crystal & space group & case & method & remark & result \\
\hline
BaPt4B4 & I4/m & - & DFT-r2SCAN & - & optical dielectric constant (real part, 633 nm) 0.12; dielectric loss factor ε″ at 633 nm wavelength 18 \\
V5NbC2N4 & Amm2 & - & MACE-MPA-0 (machine-learned potential) & - & E_form -0.5 eV/atom \\
hexagonal nickel palladium arsenide (NiPdAs) & P-62m & - & DFT-r2SCAN & - & incompressibility 166 GPa \\
monoclinic lanthanum yttrium oxide (LaY3O6) & C2 & chlorine substitutional on oxygen, site 4c at 0.16 0.41 0.02, in the growth that favours it most & r²SCAN with HSE06 band edges & further charges may be stable & ΔH_f (E_F = E_VBM + E_g/2) 0.47 eV \\
Mo2Au & I4/mmm & - & PBEsol+DMFT & - & largest paramagnetic-state d-shell local moment at long times 0.072 Bohr magnetons; largest instantaneous d-shell magnetic moment 1.777 Bohr magnetons; quasiparticle mass enhancement factor m*/m_b 1.122 \\
NaAg3TiS4 & P-43m & - & AM05 & - & theoretical smallest direct gap 1.850 eV \\
monoclinic ZrO2 & P21/c & Ga on Zr's site next to Hf on Zr's site & DFT-r2SCAN & - & (-/0) acceptor level above the valence band 0.14 eV \\
BaGa(BO3)F2 & P63/m & N on O's site, in the growth that favours it most & r²SCAN with HSE06 band edges & further charges may be stable & ΔH_f (E_F = E_VBM + E_g/2) 2.44 eV \\
scheelite-type NaNdMo2O8 & - & - & DFT-r2SCAN & - & electron effective mass 2.30 m_e \\
tetragonal copper indium aluminum telluride (Cu2InAlTe4) & I-42m & conduction-band electrons & r²SCAN with spin–orbit coupling & The undoped crystal's own electrons and holes change the coefficient by 10 μV/K or more up to 10¹⁸ per cm³ at 600 K and up to 10¹⁹ at 900 K, and the second set's often at heavier doping and lower temperature too. Those values hang on the gap, and on giving electrons and holes the same relaxation time. r2SCAN usually makes a gap too narrow. HSE06 gives these bands a gap of 1.00 eV & S (900 K, doping 1e+18 cm⁻³) -212 μV K⁻¹; S (900 K, doping 1e+19 cm⁻³) -317 μV K⁻¹; S (900 K, doping 1e+20 cm⁻³) -171 μV K⁻¹; S (900 K, doping 1e+21 cm⁻³) -74 μV K⁻¹ \\
tetragonal CsNa3Li12Ge4O16 & I4/m & holes & r²SCAN with spin–orbit coupling & - & maximum S²σ/τ at 300 K 7.7 ×10¹⁰ W/(m K² s); maximum S²σ/τ at 600 K 10 ×10¹⁰ W/(m K² s); maximum S²σ/τ at 900 K 11 ×10¹⁰ W/(m K² s) \\
monoclinic Au3SiF7 & Cm & - & DFT-PBEsol & - & lowest Γ-point phonon frequency excluding acoustic modes (imaginary reported as negative) -28.04 cm-1 \\